Calculated properties

1. TlInS2 (P-6m2, no. 187): r2SCAN+rVV10 unit-cell volume (Z = 1) 94.08 Å³
2. ScGe2SbTe5 (P3m1, no. 156): rev-vdW-DF2 unit-cell volume 262.4 Å³, number of atoms in the cell 9
3. SnPb3Ge4 (P-43m, no. 215): r2SCAN meta-GGA unit-cell volume 250.4 Å³, number of formula units Z 1
4. Mg5ZnO6 (P-4m2, no. 115): rigid-ion Morse (force field) unit-cell volume (12 atoms) 178.6 Å³
5. MgCu3O4 (P4mm, no. 99): rev-vdW-DF2 unit-cell volume (Z = 1) 98.55 Å³
6. TiPS (Immm, no. 71): r2SCAN+rVV10 unit-cell volume 183.8 Å³, number of atoms in the cell 12
7. AcSCl (F-43m, no. 216): BLYP+SOC unit-cell volume (12 atoms) 371.4 Å³
8. LaRh2In3 (P6/mmm, no. 191): HSE06 hybrid DFT unit-cell volume (Z = 1) 129.7 Å³
9. GaAl5PAs5 (Cm, no. 8): r2SCAN+D4 unit-cell volume (Z = 2) 532.9 Å³, volume per atom 22.20 Å³
10. C8H6BrN (P-1, no. 2): HSE06+D3 unit-cell volume (Z = 2) 381.3 Å³
11. ScAgCuCd (F-43m): r2SCAN meta-GGA unit-cell volume (Z = 4) 280.1 Å³
12. AgCd2FeO4 (P2/m): MACE-MPA-0 (machine-learned potential) unit-cell volume (Z = 1) 106.8 Å³
13. In2AlN3 (P63mc, no. 186): r2SCAN+D3(BJ)-ATM unit-cell volume (12 atoms) 164.7 Å³
14. GaAlNAs (R3m, no. 160): PET-OMat-S (machine-learned potential) unit-cell volume (hexagonal axes, Z = 3) 204.2 Å³
15. ReIr5 (Cmmm): OFR2 unit-cell volume (Z = 2) 170.3 Å³
16. InSn (P4/mmm, no. 123): PBEsol+SOC unit-cell volume 52.29 Å³, number of formula units Z 1, volume per atom 26.14 Å³